Calculated properties

Q: What does r2SCAN give for Sc2Sr2O5 (space group C2/m)?
A: The unit-cell volume (18 atoms) is 265.3 Å³.

Q: What does HSE06 give for Na4Br3I (space group Pm-3m)?
A: The unit-cell volume (8 atoms) is 231.2 Å³ and the volume per atom is 28.90 Å³.

Q: What does r²SCAN+rVV10 give for GeC (germanium carbide) (space group R3m)?
A: The unit-cell volume (hexagonal axes) is 497.4 Å³, the number of formula units Z is 21 and the volume per atom is 11.84 Å³.

Task: estimate the r2SCAN result for CaPdAl (space group Pbcm).
Answer: unit-cell volume 250.2 Å³, number of atoms in the cell 12 and volume per atom 20.85 Å³

Q: What does r2SCAN give for IrF4 (space group Fdd2)?
A: The unit-cell volume is 512.4 Å³ and the number of atoms in the cell is 40.

Q: What does PET-OMat-S (machine-learned potential) give for WLi8O6 (space group R-3)?
A: The unit-cell volume (hexagonal axes) is 400.8 Å³ and the number of atoms in the cell is 45.

Task: estimate the r2SCAN result for SnV (space group P6/mmm).
Answer: unit-cell volume 118.3 Å³ and number of formula units Z 3

Q: What does r2SCAN give for Al7Cd3B12 (space group P3m1)?
A: The unit-cell volume (Z = 2) is 469.9 Å³.

Task: estimate the PET-OMat-S+D3(BJ) (machine-learned potential) result for C16Cl8N2 (space group P-1).
Answer: unit-cell volume (26 atoms) 415.2 Å³

Task: estimate the PBEsol result for HfBaN2 (space group R3m).
Answer: unit-cell volume (hexagonal axes, 12 atoms) 232.5 Å³ and volume per atom 19.37 Å³

Task: estimate the MEAM (force field) result for B2 FeCo.
Answer: unit-cell volume (2 atoms) 23.36 Å³ and volume per atom 11.68 Å³

Q: What does PET-OMat-S (machine-learned potential) give for YVO4 (yttrium orthovanadate) (space group P4/nbm)?
A: The unit-cell volume (Z = 2) is 144.9 Å³.

Task: estimate the PET-OMAD-S (machine-learned potential) result for Cu5Pt (space group P2/m).
Answer: unit-cell volume 72.50 Å³ and number of atoms in the cell 6

Task: estimate the PBEsol result for ZnPdSc (space group Cmcm).
Answer: unit-cell volume (Z = 4) 200.1 Å³

Task: estimate the r2SCAN result for LuEr2C2 (space group P-3m1).
Answer: unit-cell volume 98.60 Å³ and number of formula units Z 1

Q: What does PET-MAD-S 1.6 (machine-learned potential) give for Al4CuPtTi2 (space group Amm2)?
A: The unit-cell volume is 248.4 Å³ and the number of atoms in the cell is 16.